{"compound": "GaAlP2", "space_group": "#156", "method": "PET-MAD-S 1.6 (machine-learned potential)", "volume of the unit cell [Å³]": 163.4, "number of formula units Z": 2, "volume per atom [Å³]": 20.42}
{"compound": "MgRuIn", "space_group": "#38", "method": "DFT-PBEsol", "unit cell volume [Å³]": 201.5, "number of atoms in the cell": 12}